First-principles data

According to r2SCAN, YRuSi2 (space group #62) has a Drude plasma energy ħΩ_p of 2.72 eV, a root-mean-square Fermi velocity of 3.50 ×10⁵ m/s, an interconnect figure of merit ρλ of 24.9 ×10⁻¹⁶ Ω m², a lowest Drude plasma frequency of 1.92 eV, a maximum plasma frequency of 3.28 eV and a resistivity–mean free path product along the best axis of 17.0 ×10⁻¹⁶ Ω m². According to r2SCAN, Mg13Co (space group #12) has a computed bandgap of 0.00 eV. At the r2SCAN level, ScPuF6 (space group #225) shows a splitting between the top valence band and the next same-spin band of 0.23 eV. According to r²SCAN with HSE06 band edges, the phosphorus vacancy in Sr3(BO3)P (space group #194) has a FWHM at 300 K of the luminescence from electron capture by a centre of charge +2 of 0.43 eV. At the rVV10 level, HfW2O8 (space group #164) (remark: doubtful: it relaxed to a cell whose proportions differ from the given one's by over 8%) shows a V/N of 16.1 A^3/atom. At the SevenNet-l3i5 (machine-learned potential) level, FeCuN (space group #129) (external pressure of 12 GPa) shows a lowest q = 0 optical phonon frequency ν_opt (minus sign if imaginary) of 68.22 cm-1. According to r²SCAN+rVV10, Rb2PdI6 (space group #225) (remark: has imaginary modes; may be too low, without LO-TO splitting) has a maximum phonon frequency of 203 cm-1. According to r²SCAN+rVV10, CeTeCl (space group #62) has an occupied Te 5p band center relative to the valence band maximum of -1.79 eV, a chlorine 3p occupation number per atom of 5.3 and an occupied Cl 3p band center relative to the valence band maximum of -4.68 eV. At the r²SCAN+U level, FeHfF6 (space group #71) shows a ΔH_f of -3.49 eV/atom. According to r2SCAN, CuInTi4Se8 (space group #160) has a Néel point of 131 K. At the r²SCAN+rVV10 level, Cs2BaPbBr6 (space group #14) shows a cesium 5p occupation number per atom of 6.0, an occupied Cs 5p band center relative to the valence band maximum of -6.82 eV, a barium 5p occupation number per atom of 6.0, an occupied Ba 5p band center relative to the valence band maximum of -11.39 eV, a lead 6s occupation number per atom of 2.0 and an occupied Pb 6s band center relative to the valence band maximum of -6.08 eV. At the r²SCAN+rVV10 with HSE06 band edges level, ZnTiO3(10−14) covered by Au(111) shows a barrier height Φ_Bn of 1.73 eV.